First-principles data

Compound; Symmetry; Theory; Result
TiTaSi; Fddd; r²SCAN; "Ta quadrupolar coupling magnitude 354 MHz; Ta NQR frequency ν_NQR (highest line) 69.5 MHz; electric field gradient (EFG) Vzz at silicon nuclei 4.06 ×10²¹ V/m²; (Vxx − Vyy)/Vzz at the Si site 0.31"
Ba2PtCuZn6; R-3m; r²SCAN; "Cu quadrupolar coupling magnitude 3.40 MHz; Cu NQR frequency ν_NQR (highest line) 1.70 MHz; electric field gradient (EFG) Vzz at zinc nuclei -9.57 ×10²¹ V/m²; (Vxx − Vyy)/Vzz at the Zn site 0.08; Zn quadrupolar coupling magnitude 28.2 MHz; Zn NQR frequency ν_NQR (highest line) 8.46 MHz"
hexagonal LaCuGa intermetallic; P6_3/mmc; r²SCAN; "Cu quadrupolar coupling magnitude 41.0 MHz; Cu NQR frequency ν_NQR (highest line) 20.5 MHz; electric field gradient (EFG) Vzz at gallium nuclei 7.11 ×10²¹ V/m²; (Vxx − Vyy)/Vzz at the Ga site 0.00; Ga quadrupolar coupling magnitude 29.4 MHz; Ga NQR frequency ν_NQR (highest line) 14.7 MHz"
trigonal KCaBe2(BO3)2F; P-31c; r²SCAN; "Ca quadrupolar coupling magnitude 2.79 MHz; Ca NQR frequency ν_NQR (highest line) 0.599 MHz; electric field gradient (EFG) Vzz at beryllium nuclei 0.54 ×10²¹ V/m²; (Vxx − Vyy)/Vzz at the Be site 0.00; Be quadrupolar coupling magnitude 0.689 MHz; Be NQR frequency ν_NQR (highest line) 0.345 MHz"
Ca2AlSbO6; P21/c; r²SCAN; "Al quadrupolar coupling magnitude 0.463 MHz; Al NQR frequency ν_NQR (highest line) 0.133 MHz; electric field gradient (EFG) Vzz at antimony nuclei 1.01 ×10²¹ V/m²; (Vxx − Vyy)/Vzz at the Sb site 0.99; Sb quadrupolar coupling magnitude 13.2 MHz; Sb NQR frequency ν_NQR (highest line) 3.50 MHz"
orthorhombic CaLa2PdPt2Sn3; Amm2; r²SCAN; "La quadrupolar coupling magnitude 38.8 MHz; La NQR frequency ν_NQR (highest line) 8.20 MHz; electric field gradient (EFG) Vzz at palladium nuclei 1.08 ×10²¹ V/m²; (Vxx − Vyy)/Vzz at the Pd site 0.27; Pd quadrupolar coupling magnitude 17.3 MHz"
monoclinic rubidium beryllium uranium sulfide (RbBeUS4); P2_1/m; r²SCAN; "Be quadrupolar coupling magnitude 0.110 MHz; Be NQR frequency ν_NQR (highest line) 0.057 MHz"
monoclinic sodium bismuth vanadium oxide (Na3BiV2O8); P2_1/c; r²SCAN; "V quadrupolar coupling magnitude 1.08 MHz; V NQR frequency ν_NQR (highest line) 0.215 MHz"